Calculated properties

RbAuSe in #63 was studied in LAK, where its volume of the conventional unit cell (12 atoms) equals 411.0 Å³ and its volume per atom equals 34.25 Å³.
TlSrCl3 in #63 was studied in r2SCAN+rVV10, where its cell volume V (20 atoms) equals 604.8 Å³ and its volume per atom equals 30.24 Å³.
HfNbO4 in C2/m was studied in r2SCAN, where its conventional cell volume equals 330.8 Å³ and its number of formula units Z equals 4.
Within PET-OMAD-S (machine-learned potential), SiC in #115 is found to have a unit cell volume (8 atoms) of 84.99 Å³.
Within PBEsol, WSn3O8 in #47 is found to have a unit cell volume (Z = 1) of 147.0 Å³.
Within r2SCAN+rVV10, BaLa4Te5 in C2/m is found to have a unit cell volume (20 atoms) of 703.8 Å³.
SrNbNO2 in #99 was studied in AM05, where its cell volume V equals 68.59 Å³ and its number of atoms in the cell equals 5.
La2TeS2 in #164 was studied in r2SCAN+rVV10, where its volume of the conventional unit cell (5 atoms) equals 150.6 Å³.
Within r2SCAN+U, Cs13Fe4O17 in #1 is found to have a volume of the conventional unit cell (Z = 1) of 801.7 Å³.
Within PBEsol, Lu3AlTe6 in #148 is found to have a unit cell volume (hexagonal axes, 30 atoms) of 892.8 Å³ and a volume per atom of 29.76 Å³.
Cu15Nb2V3Se20 in P-42m was studied in r2SCAN, where its conventional cell volume (40 atoms) equals 884.4 Å³ and its volume per atom equals 22.11 Å³.
Within LDA, LiYRhAs in F-43m is found to have a volume of the unit cell (16 atoms) of 250.2 Å³.
ordered Sc0.6Al0.4N in #139 was studied in PBE, where its volume of the unit cell equals 209.0 Å³ and its number of atoms in the cell equals 20.
InAlS2 in Cm was studied in PET-OMAD-S (machine-learned potential), where its unit cell volume equals 375.9 Å³ and its number of atoms in the cell equals 16.
Ag2Se3STa2O14 in #6 was studied in HSE06+D3, where its unit cell volume equals 314.6 Å³ and its number of formula units Z equals 1.
Within r2SCAN, SnSi3 in #164 is found to have a unit cell volume of 187.7 Å³ and a number of formula units Z of 2.
LiRhAl2 in #225 was studied in HISS, where its unit cell volume (16 atoms) equals 212.5 Å³ and its volume per atom equals 13.28 Å³.
TaNi6Cu5 in P2/m was studied in r2SCAN, where its cell volume equals 136.8 Å³, its number of formula units Z equals 1 and its volume per atom equals 11.40 Å³.
WTe2 in #31 was studied in LAK, where its volume of the conventional unit cell (12 atoms) equals 347.6 Å³ and its volume per atom equals 28.97 Å³.
Within LDA, SrRhH7 in #13 is found to have a volume of the conventional unit cell (18 atoms) of 158.6 Å³.
MgTl2SiTe4 in #121 was studied in r2SCAN, where its cell volume (Z = 2) equals 519.2 Å³ and its volume per atom equals 32.45 Å³.
Within r2SCAN, Fe6Pd in I4/mmm is found to have a unit cell volume (Z = 2) of 172.8 Å³.
Si3C in Pmn21 was studied in MEAM (force field), where its unit-cell volume (Z = 2) equals 121.1 Å³.
Within PBE+U, KNaMn2F6 in #11 is found to have a unit cell volume of 287.8 Å³ and a number of formula units Z of 2.